Calculated properties

Task: estimate the rVV10 result for BTe3O3F15 (P63/m) ((0001)-plane biaxial strain: +3%, cell clamped out of plane).
Answer: CBM effective mass 1.26 m_0

Task: estimate the r²SCAN result for SrH2 (P63/mmc).
Answer: CBM effective mass 0.45 m_0

Q: What does r²SCAN+rVV10 give for NaTlBa2Br6 (R3)?
A: The CBM effective mass is 1.40 m_0.

Q: What does r²SCAN give for Zn4OF6 (P42/nmc)?
A: The CBM effective mass is 0.41 m_0.

Q: What does DFT-LDA give for B3N2P (I-4m2)?
A: The CBM effective mass is 0.42 m_0.

Task: estimate the r²SCAN+rVV10 result for Zn4MnTe5 (P3m1).
Answer: CBM effective mass 4.50 m_0

Task: estimate the r²SCAN+D3(BJ) result for NbOFBr2 (C2) (remark: doubtful).
Answer: CBM effective mass 5.84 m_0

Q: What does r²SCAN+rVV10 give for CsGaPu2Cl8 (P2/m)?
A: The CBM effective mass is 16.00 m_0.

Task: estimate the r²SCAN+rVV10 result for C5H9Br4FeN2 (P21).
Answer: CBM effective mass 34.00 m_0

Task: estimate the r²SCAN result for silver(I) tellurite (P21/c).
Answer: CBM effective mass 1.10 m_0

Task: estimate the MS1 result for CaZnC2O6 (R-3).
Answer: CBM effective mass 0.99 m_0

Q: What does r²SCAN+rVV10 give for Pb9O4Br10 (P4/n)?
A: The CBM effective mass is 1.10 m_0.

Q: What does rMS-RPBEl give for BaRa2Ga3Si3H3 (R3)?
A: The CBM effective mass is 0.36 m_0.

Task: estimate the r²SCAN+D3(BJ) result for Mg2InSbN4 (Pmn21).
Answer: CBM effective mass 0.17 m_0

Task: estimate the r²SCAN+rVV10 result for FrK2Cu3P2 (R-3m).
Answer: CBM effective mass 0.39 m_0

Q: What does r²SCAN give for Na4U3TiN8 (C2)?
A: The CBM effective mass is 12.00 m_0.